Computed values

crystal; symmetry; method; remark; result
Hf4In3C2; P-6m2, no. 187; r2SCAN, quasi-harmonic to first order, at constant pressure, with the electrons' part, if any; -; constant-pressure heat capacity Cp at 300 K computed with the r2SCAN functional 199.8 J/(mol K)
TiV2SSe5; P3m1, no. 156; PBEsol+DMFT; -; Sommerfeld coefficient γ 38.097 mJ/(mol K²)
PuScSn6; P4/mmm, no. 123; r²SCAN; -; "E_hull 74 meV per atom; cohesive energy Ec 3.67 eV atom⁻¹; density of states at the Fermi level 0.66 per eV per atom; unrenormalised electronic heat capacity coefficient 12.48 mJ/(mol K²); ρ 8.33 g/cm3; SOC-corrected formation energy -0.304 eV atom⁻¹"
glassy Si0.55Y0.36Mg0.09Ox; -; r2SCAN+rVV10; a learned potential made the glass; "vibrational entropy S_vib at 300 K 2.00 k_B per atom; vibrational zero-point energy 87.3 meV per atom"